Within r²SCAN, Ni<sub>2</sub>RhZnC (space group P4/mmm, no. 123) is found to have a Ni-site V<sub>zz</sub> of -3.24 ×10²¹ V/m², an asymmetry parameter of the electric field gradient at Ni of 0.65, a magnitude of the Ni quadrupole coupling constant of 12.7 MHz, a highest zero-field quadrupole resonance frequency of the Ni nuclei of 6.78 MHz, a Rh-site V<sub>zz</sub> of -1.62 ×10²¹ V/m² and an asymmetry parameter of the electric field gradient at Rh of 0.00.